## amorphous HfAl2O5, Ge on Al's site
HSE results
remark: this method failed its lab check; a learned potential made the glass
standard deviation over sites of the transition level above valence band (+1/0): 0.38 eV
standard deviation over sites of the transition level above valence band (0/-1): 0.38 eV
standard deviation over sites of the transition level above valence band (+1/-1): 0.18 eV

## non-crystalline HfO<sub>2</sub>, substitutional Se on the Hf site (Se<sub>Hf</sub>)
HSE results
remark: this method failed its lab check; a learned potential made the glass
standard deviation over sites of the transition level above valence band (+2/+1): 0.32 eV
standard deviation over sites of the transition level above valence band (+1/0): 0.18 eV
standard deviation over sites of the transition level above valence band (0/-1): 0.36 eV
standard deviation over sites of the transition level above valence band (+2/0): 0.18 eV

## amorphous Si4O5N2, interstitial Ag
HSE results
remark: this method failed its lab check in oxides; a learned potential made the glass; HSE06 spreads holes too much in silica
standard deviation over sites of the transition level above valence band (+1/0): 0.26 eV
standard deviation over sites of the transition level above valence band (0/-1): 0.83 eV
standard deviation over sites of the transition level above valence band (+1/-1): 0.48 eV

## non-crystalline InGaZnO<sub>4</sub>, substitutional Pb on the Ga site (Pb<sub>Ga</sub>)
HSE results
remark: this method failed its lab check; a learned potential made the glass
standard deviation over sites of the transition level above valence band (+1/0): 0.25 eV
standard deviation over sites of the transition level above valence band (0/-1): 0.19 eV
standard deviation over sites of the transition level above valence band (+1/-1): 0.19 eV

## amorphous TiO2, Cl on O's site
HSE results
remark: this method failed its lab check; a learned potential made the glass; the carrier often lies away from the defect
standard deviation over sites of the transition level above valence band (+1/-1): 0.07 eV

## non-crystalline ZrO<sub>2</sub>, substitutional Ag on the Zr site (Ag<sub>Zr</sub>)
HSE results
remark: this method failed its lab check; a learned potential made the glass
standard deviation over sites of the transition level above valence band (0/-1): 0.28 eV
standard deviation over sites of the transition level above valence band (-1/-2): 0.20 eV
standard deviation over sites of the transition level above valence band (-2/-3): 0.35 eV

## amorphous Ta2O5, interstitial O
HSE results
remark: this method failed its lab check; a learned potential made the glass
standard deviation over sites of the transition level above valence band (+1/0): 0.29 eV
standard deviation over sites of the transition level above valence band (0/-1): 0.25 eV
standard deviation over sites of the transition level above valence band (-1/-2): 0.19 eV
standard deviation over sites of the transition level above valence band (0/-2): 0.21 eV
standard deviation over sites of the transition level above valence band (+1/-2): 0.20 eV